Calculated properties

Ag2BiSbSe4(110) (space group Imma, #74), 5.7 Å film by SG4 -> surface ionization potential 4.5 eV
Zn5Al2S8(100) (space group I-4m2, #119) by r2SCAN+rVV10 -> surface ionization potential 6.3 eV
bismuth oxyselenide (Bi2O2Se) (space group C2/c, #15), (110)-oriented surface, Se termination above Bi, from the bulk band edges by r2SCAN+rVV10 -> surface ionization potential 5.1 eV; vs observed: Bi2O2Se (I4/mmm): surface ionisation energy = 5.1 eV (n-type, valence band level)
K2NaMnO4(101) (space group Fddd, #70), K termination above Na, from the bulk band edges by r2SCAN+U -> surface ionization potential 3.9 eV
AgAl(SO4)2(110) (space group C2/m, #12), half a layer of O termination above S, half a layer of O and 2 O, from the bulk band edges by DFT-HSE06 -> surface ionization potential 10.2 eV
YAl7N8 (space group Cm), (021) surface, ending in Al4N3 over N, from the bulk band edges by DFT-r2SCAN -> surface ionization potential 5.9 eV
ZnBeSe2(010) (space group Pmc2_1, #26), ZnSe termination above Be, from the bulk band edges by DFT-HSE06 -> surface ionization potential 6.1 eV
Ag2Al2Se3S(20-1) (space group C2, #5), Se termination above Al, from the bulk band edges by DFT-HSE06 -> surface ionization potential 6.6 eV
RhTaO4(001) (space group P2/c, #13), 7.7 Å film by BEEF-vdW -> surface ionization potential 6.0 eV
BaIrSbO6(10-10) (space group P312, #149), Sb termination above 2 O, from the bulk band edges by DFT-HSE06 -> surface ionization potential 6.1 eV
BeSe (space group P63/mmc), (10-10) surface, ending in Se over 2 Be, from the bulk band edges by DFT-HSE06 -> surface ionization potential 6.0 eV
ruthenium diselenide (RuSe2) (space group Pa-3, #205), (001)-oriented surface, 6.0 Å film by AM05 -> surface ionization potential 4.7 eV
AgRuO3(10-14) (space group R-3, #148), Ag termination above RuO, from the bulk band edges by DFT-r2SCAN -> surface ionization potential 5.9 eV